When La2Mg2Co (space group P4/mmm) is calculated with r2SCAN, the spin polarization at the Fermi level is 22 %.